Task: estimate the r2SCAN+rVV10 result for orthorhombic Ni2CoIn3 [No. 65].
Answer: unit cell volume 201.0 Å³ and number of formula units Z 2

Q: What does HSE give for hexagonal Ba2LiAuAs2 [No. 187]?
A: The unit cell volume is 163.6 Å³, the number of atoms in the cell is 6 and the volume per atom is 27.27 Å³.

Task: estimate the r2SCAN+rVV10 result for TlNdP2S7 [P21/c].
Answer: unit cell volume (Z = 4) 1066 Å³

Task: estimate the GGA-PBEsol result for α-PbO2.
Answer: unit cell volume (12 atoms) 164.8 Å³

Task: estimate the HSE result for tetragonal MgOs2O6 [No. 136].
Answer: unit cell volume (Z = 2) 193.1 Å³ and volume per atom 10.73 Å³

Task: estimate the BEEF-vdW result for C40 TaSi2 [No. 181].
Answer: unit cell volume 131.2 Å³ and number of atoms in the cell 9

Task: estimate the r2SCAN+rVV10 result for cubic MgSnN2 [No. 227].
Answer: unit cell volume 712.3 Å³ and number of formula units Z 16

Q: What does SevenNet-l3i5 (machine-learned potential) give for In8N7P [Cm]?
A: The unit cell volume is 549.3 Å³, the number of atoms in the cell is 32 and the volume per atom is 17.17 Å³.

Task: estimate the PBEsol+D3 result for rhombohedral Al2TeSe [No. 160].
Answer: unit cell volume (hexagonal axes, 12 atoms) 329.2 Å³

Task: estimate the BEEF-vdW result for monoclinic HfSe2Br2 [No. 12].
Answer: unit cell volume 601.1 Å³, number of formula units Z 4 and volume per atom 30.06 Å³

Task: estimate the r²SCAN result for tetragonal Y4P3S [No. 139].
Answer: unit cell volume (Z = 2) 359.0 Å³ and volume per atom 22.44 Å³

Q: What does r²SCAN give for monoclinic Sr3Mg7Sn4 [No. 12]?
A: The unit cell volume is 768.0 Å³, the number of formula units Z is 2 and the volume per atom is 27.43 Å³.

Q: What does r²SCAN give for tetragonal NbPt6Ga [No. 123]?
A: The unit cell volume is 122.7 Å³ and the number of formula units Z is 1.

Task: estimate the PBE+U result for monoclinic Ca2VRuO6 [No. 14].
Answer: unit cell volume 228.2 Å³, number of formula units Z 2 and volume per atom 11.41 Å³

Q: What does PET-OMAD-S (machine-learned potential) give for hexagonal LuCuSn [No. 194]?
A: The unit cell volume is 119.5 Å³ and the number of atoms in the cell is 6.

Q: What does PET-OMat-S (machine-learned potential) give for orthorhombic Ga4N3P [No. 38]?
A: The unit cell volume (16 atoms) is 222.2 Å³ and the volume per atom is 13.89 Å³.

Task: estimate the GGA-PBEsol result for rhombohedral Hf2Re3Fe [No. 166].
Answer: unit cell volume (hexagonal axes) 289.2 Å³, number of atoms in the cell 18 and volume per atom 16.07 Å³

Q: What does rev-vdW-DF2 give for 2H-MoTe2 [No. 194]?
A: The unit cell volume (Z = 2) is 152.1 Å³.

Task: estimate the GGA-PBE result for wurtzite InP [P63mc].
Answer: unit cell volume 105.7 Å³, number of formula units Z 2 and volume per atom 26.43 Å³

Task: estimate the r²SCAN result for monoclinic ScOF.
Answer: unit cell volume (Z = 4) 137.2 Å³

Task: estimate the r²SCAN result for triclinic Sc2ZrTaN5 [No. 2].
Answer: unit cell volume 224.1 Å³, number of atoms in the cell 18 and volume per atom 12.45 Å³

Task: estimate the PET-OMat-S (machine-learned potential) result for In5Ga2As2Sb5 [R3m].
Answer: unit cell volume (hexagonal axes) 1374 Å³, number of atoms in the cell 42 and volume per atom 32.71 Å³

Task: estimate the rSCAN result for orthorhombic MgPb2SSe2 [No. 36].
Answer: unit cell volume 655.2 Å³, number of atoms in the cell 24 and volume per atom 27.30 Å³

Q: What does r²SCAN give for orthorhombic Pa2O5H2 [No. 65]?
A: The unit cell volume is 261.5 Å³, the number of formula units Z is 2 and the volume per atom is 14.53 Å³.

Task: estimate the SevenNet-l3i5 (machine-learned potential) result for Na3LuBr6 [R3].
Answer: unit cell volume (hexagonal axes) 947.7 Å³ and number of atoms in the cell 30

Q: What does r2SCAN+rVV10 give for trigonal AgNi8CuSn2 [No. 156]?
A: The unit cell volume (Z = 1) is 149.0 Å³.

Q: What does r2SCAN+rVV10 give for hexagonal TaCrAlC [No. 187]?
A: The unit cell volume (Z = 2) is 104.1 Å³.

Task: estimate the r²SCAN result for BeCdSi2P4 [I-42m].
Answer: unit cell volume (16 atoms) 299.8 Å³

Task: estimate the PET-MAD-S 1.6 (machine-learned potential) result for orthorhombic In2AlAs3 [No. 44].
Answer: unit cell volume 317.0 Å³, number of atoms in the cell 12 and volume per atom 26.42 Å³

Task: estimate the GGA-PBE result for bcc Na.
Answer: unit cell volume (2 atoms) 73.94 Å³ and volume per atom 36.97 Å³

Q: What does WC give for triclinic CaCd2Al2Se6 [No. 1]?
A: The unit cell volume (Z = 1) is 308.5 Å³.

Task: estimate the r²SCAN result for cubic La4CuGa12 [No. 229].
Answer: unit cell volume (Z = 2) 706.5 Å³